Computed values

When BaGeTe2 (space group No. 15) is calculated with r²SCAN+rVV10, the electron effective mass me* at 15° from a is 0.37 m_e, the effective electron mass in the b direction is 0.56 m_e and the effective electron mass at 15° to the ab-plane normal is 2.4 m_e.

We ran r²SCAN+rVV10 on Sr2Mg2Bi3 (space group C2/m) and found that its effective electron mass at 20° to the [101] direction is 0.15 m_e, its effective electron mass in the b direction is 0.20 m_e and its conduction-band effective mass along the [10−1] axis is 0.36 m_e.

When K2Li2GeO4 (space group P-1) is calculated with DFT (r2SCAN), the effective electron mass at 12° to the [011] direction is 0.46 m_e, the CB effective mass me* at 10° from the a* direction is 0.49 m_e and the effective electron mass at 24° to the b* axis is 0.51 m_e.

We ran r²SCAN+U on KSrMoF6 (space group No. 163) and found that its electron eff. mass (ab plane) is 0.61 m_e and its effective mass of electrons along the crystallographic c axis is 0.58 m_e.

We ran DFT (r2SCAN) on Li3CrH6 (space group No. 167) and found that its electron eff. mass (ab plane) is 1.9 m_e and its effective mass of electrons along the crystallographic c axis is 2.0 m_e.

When Cs3Sc2NpSe6 (space group C2/m) is calculated with r²SCAN+rVV10, the effective electron mass at 5° to the ab-plane normal is 0.72 m_e and the electron effective mass perpendicular to that direction is 0.53 m_e.

We ran DFT (r2SCAN) on KLiBeF4 (space group No. 173) and found that its electron eff. mass (ab plane) is 0.66 m_e and its effective mass of electrons along the crystallographic c axis is 0.69 m_e.

We ran DFT (r2SCAN) on BaIrF6 (barium hexafluoroiridate(IV)) (space group No. 148) and found that its electron eff. mass (ab plane) is 10 m_e and its effective mass of electrons along the crystallographic c axis is 7.4 m_e.